Compound, Space group, Method, Result
CrHf5Mn6, Immm, MACE-MPA-0 (machine-learned potential), unit cell volume 361.7 Å³; number of atoms in the cell 24
Hf2MgN4Zn, C2, r2SCAN, unit-cell volume 218.9 Å³; number of formula units Z 2; volume per atom 13.68 Å³
weberite-type O7Sm3Ta, Cmcm, r2SCAN, conventional cell volume (Z = 4) 615.6 Å³
BrCsF2Ga, Imm2, PBE, cell volume (20 atoms) 608.5 Å³
CdZnSe2, Pmc21, HSE06, unit cell volume (8 atoms) 207.6 Å³
N6Ti3V2, P21/m, r2SCAN, unit cell volume (Z = 2) 224.0 Å³
Eu3Ni2Si, Fd-3m, PBE+U, cell volume V 2153 Å³; number of atoms in the cell 96
NSc3, C2/m, r2SCAN, unit cell volume (Z = 36) 2586 Å³; volume per atom 17.96 Å³
O9Sn3W2, P-1, r2SCAN, cell volume (Z = 2) 555.0 Å³
FeHf3Sc2, P63/mmc, PBEsol, unit cell volume 241.9 Å³; number of formula units Z 2; volume per atom 20.16 Å³
hexagonal close-packed Re, -, optB88-vdW, unit cell volume (2 atoms) 29.98 Å³
RuSeTeTi6, P-6, PBEsol, cell volume (Z = 1) 148.2 Å³
CuGeInSe4, I-4, HSE06+D3, volume of the conventional unit cell 340.8 Å³; number of formula units Z 2
Ga2NY4, I4/mmm, r2SCAN+rVV10, volume of the unit cell (Z = 2) 323.0 Å³; volume per atom 23.07 Å³
BaTaNbO6, Cm, LDA, unit cell volume 270.0 Å³; number of atoms in the cell 18
Ag2NbO6Ta, R-3, SevenNet-0 (machine-learned potential), unit-cell volume (hexagonal axes) 377.1 Å³; number of formula units Z 3
B-type O3Tb2, -, r2SCAN, unit-cell volume (Z = 6) 419.1 Å³; volume per atom 13.97 Å³
M'-O4TaY, P2/c, PET-OMat-S+D3(BJ) (machine-learned potential), unit cell volume (12 atoms) 147.9 Å³; volume per atom 12.33 Å³
F6HfZn, P-31c, PBE, unit cell volume (Z = 2) 237.3 Å³
Ag2HgSnS3Te, Cm, PBEsol, unit cell volume 412.5 Å³; number of formula units Z 2; volume per atom 25.78 Å³
CdPdF6, R-3, PET-OMAD-S (machine-learned potential), unit-cell volume (hexagonal axes) 328.8 Å³; number of atoms in the cell 24
Ti2Sn3S5Se5, Cm, PET-OMat-S+D3(BJ) (machine-learned potential), unit cell volume 673.3 Å³; number of formula units Z 2
PSSc2, P4/mmm, r2SCAN, volume of the conventional unit cell 73.13 Å³; number of atoms in the cell 4
InIrF6, R-3, LDA, unit cell volume (hexagonal axes) 292.1 Å³; number of formula units Z 3